DFT results

## Fe6CdO8 (I4/m)
PBE+U results
cell volume V: 335.7 Å³
number of formula units Z: 2

## Y3PdCd2 (P4/mmm)
GGA-PBEsol results
unit cell volume: 141.3 Å³
number of formula units Z: 1

## CdTa(BF4)F6 (P2_1/c)
r²SCAN results
unit cell volume: 683.8 Å³
number of atoms in the cell: 52

## La2W2C3 (C2/m)
SevenNet-l3i5 (machine-learned potential) results
unit-cell volume: 242.1 Å³
number of atoms in the cell: 14

## KCdSb (P6_3/mmc)
r²SCAN results
unit-cell volume: 207.5 Å³
number of formula units Z: 2
volume per atom: 34.59 Å³

## YAl2N3 (P-3m1)
rSCAN results
unit cell volume: 61.63 Å³
number of atoms in the cell: 6
volume per atom: 10.27 Å³

## SrN6 (Fddd)
r2SCAN+rVV10 results
unit-cell volume (Z = 8): 815.5 Å³
volume per atom: 14.56 Å³

## Sr2CuAu3Zn4 (P-4m2)
r²SCAN results
volume of the conventional unit cell: 206.6 Å³
number of atoms in the cell: 10
volume per atom: 20.66 Å³